Simulation summary

r2SCAN+SOC predicts that intermetallic Rh3Ga (Pm-3m, No. 221) has a conventional cell volume of 55.17 Å³ and a number of atoms in the cell of 4.
EAM (force field) predicts that intermetallic W7Mo (P-4m2, No. 115) has a conventional cell volume of 132.9 Å³, a number of formula units Z of 1 and a volume per atom of 16.61 Å³.
GGA-PBE predicts that K2NiF4-type RuSr2O4 has a conventional cell volume of 193.9 Å³ and a number of atoms in the cell of 14.
r2SCAN+rVV10 gives NaCdAlF6 (sodium cadmium aluminum fluoride) (P6322, No. 182) a conventional cell volume (Z = 2) of 222.7 Å³ and a volume per atom of 12.37 Å³.
PET-OMAD-S (machine-learned potential) predicts that ordered Sn0.1Si0.5Ge0.4 (Imm2, No. 44) has a conventional cell volume of 444.9 Å³ and a number of atoms in the cell of 20.
GGA-PBEsol gives HfNb2WC3 (R3m) a conventional cell volume (hexagonal axes, Z = 3) of 256.6 Å³.
GGA-PBE predicts that intermetallic InAuNiSn (P3m1, No. 156) has a conventional cell volume of 80.99 Å³, a number of formula units Z of 1 and a volume per atom of 20.25 Å³.
SevenNet-l3i5+D3(BJ) (machine-learned potential) gives BeZnGe2As4 (I-4) a conventional cell volume of 336.8 Å³ and a number of formula units Z of 2.
PET-OMat-S (machine-learned potential) predicts that Zr2CN (Fmmm, No. 69) has a conventional cell volume of 806.9 Å³ and a number of formula units Z of 16.
GGA-PBEsol predicts that Zr2AuZn (I4/mmm) has a conventional cell volume (8 atoms) of 146.4 Å³.
HSE gives Ti2WGe2 (titanium tungsten germanide) (P4/mbm, No. 127) a conventional cell volume of 153.3 Å³ and a number of atoms in the cell of 10.
r²SCAN predicts that ScAlSi (P-62m) has a conventional cell volume (Z = 3) of 153.5 Å³.
r2SCAN+D3(BJ) predicts that Sn2SSe3 (P3m1, No. 156) has a conventional cell volume of 147.2 Å³ and a number of formula units Z of 1.
r²SCAN predicts that Mg2ScO5B (Pbam, No. 55) has a conventional cell volume of 361.8 Å³ and a number of atoms in the cell of 36.
r2SCAN+rVV10 predicts that CaIO4H (P1, No. 1) has a conventional cell volume (Z = 1) of 98.07 Å³ and a volume per atom of 14.01 Å³.
GGA-PBEsol gives Ga2SiO5 (Cmcm, No. 63) a conventional cell volume of 322.7 Å³, a number of atoms in the cell of 32 and a volume per atom of 10.09 Å³.
r²SCAN gives HgSO4 (F-43m, No. 216) a conventional cell volume of 599.6 Å³, a number of formula units Z of 4 and a volume per atom of 24.98 Å³.
r2SCAN+rVV10 predicts that La3AlSi2 (lanthanum aluminum silicide) (Cmcm, No. 63) has a conventional cell volume (24 atoms) of 642.5 Å³ and a volume per atom of 26.77 Å³.
r²SCAN predicts that Mn3P (manganese phosphide) (Cmcm, No. 63) (remark: not the ground state) has a conventional cell volume (Z = 4) of 208.6 Å³.
GGA-PBEsol predicts that Cs2Li4Ac2BiSb3 (Cm) has a conventional cell volume of 791.6 Å³ and a number of atoms in the cell of 24.
r2SCAN+rVV10 predicts that HfZr2Ru4Ge4 (hafnium zirconium ruthenium germanide) (Immm, No. 71) has a conventional cell volume of 358.8 Å³ and a number of atoms in the cell of 22.
r²SCAN gives Bi2HfF11 (bismuth hafnium fluoride) (Ibam, No. 72) a conventional cell volume of 872.5 Å³ and a number of atoms in the cell of 56.
GGA-PBEsol predicts that 3R-RhCuO2 has a conventional cell volume (hexagonal axes) of 138.5 Å³ and a number of formula units Z of 3.
GGA-PBEsol gives SrCaTi2O6 (strontium calcium titanium oxide) (I-42m, No. 121) a conventional cell volume (20 atoms) of 228.3 Å³.
GGA-PBEsol gives Cd4S2SeTe (P3m1, No. 156) a conventional cell volume of 222.9 Å³ and a number of formula units Z of 1.
SevenNet-l3i5 (machine-learned potential) predicts that intermetallic Ta2WIr (Fm-3m, No. 225) has a conventional cell volume of 265.4 Å³ and a number of atoms in the cell of 16.
r2SCAN+D3(BJ) predicts that Al2Te2S3 (C2/m, No. 12) has a conventional cell volume (14 atoms) of 360.3 Å³ and a volume per atom of 25.74 Å³.
r²SCAN predicts that Sn5GeSi2C2 (Cm, No. 8) has a conventional cell volume of 448.3 Å³ and a number of atoms in the cell of 20.
MACE-MPA-0 (machine-learned potential) predicts that Ir8Ga (I4/mmm) has a conventional cell volume of 259.8 Å³ and a number of atoms in the cell of 18.
SevenNet-l3i5 (machine-learned potential) gives CsRb3Pd2H8 (P-4) a conventional cell volume (14 atoms) of 317.8 Å³ and a volume per atom of 22.70 Å³.
SevenNet-0 (machine-learned potential) predicts that CuSbS2 (R-3m, No. 166) has a conventional cell volume (hexagonal axes, 12 atoms) of 229.0 Å³ and a volume per atom of 19.08 Å³.
r2SCAN+U predicts that NaV2O5 (sodium vanadium oxide) (Pmmn, No. 59) has a conventional cell volume (Z = 2) of 194.7 Å³ and a volume per atom of 12.17 Å³.